First-principles data

HSE06 gives the point defect In_Ti in melt-quenched amorphous Ti–O (33.3 at.% Ti and 66.7 at.% O) (remark: this method failed its lab check; a learned potential made the glass) a standard deviation of the (0/-1) charge transition level above the VBM across sites of 0.06 eV.
HSE06 gives the point defect S_O in melt-quenched amorphous W–O (25 at.% W and 75 at.% O) (remark: this method failed its lab check; a learned potential made the glass; the carrier often lies away from the defect) a standard deviation of the (0/-1) charge transition level above the VBM across sites of 0.26 eV.
HSE06 predicts that Pd on Y's site in amorphous Y2O3 (remark: this method failed its lab check; a learned potential made the glass) has a standard deviation of the (+1/0) charge transition level above the VBM across sites of 0.43 eV, a standard deviation of the (0/-1) charge transition level above the VBM across sites of 0.60 eV, a standard deviation of the (-1/-2) charge transition level above the VBM across sites of 0.24 eV, a standard deviation of the (-2/-3) charge transition level above the VBM across sites of 0.37 eV, a standard deviation of the (+1/-1) charge transition level above the VBM across sites of 0.48 eV and a standard deviation of the (-1/-3) charge transition level above the VBM across sites of 0.29 eV.
HSE06 predicts that the point defect Ag_i in melt-quenched amorphous La–Hf–O (18.2 at.% La, 18.2 at.% Hf and 63.6 at.% O) (remark: this method failed its lab check; a learned potential made the glass) has a standard deviation of the (+2/+1) charge transition level above the VBM across sites of 0.24 eV, a standard deviation of the (+1/0) charge transition level above the VBM across sites of 0.40 eV, a standard deviation of the (0/-1) charge transition level above the VBM across sites of 0.34 eV and a standard deviation of the (+1/-1) charge transition level above the VBM across sites of 0.34 eV.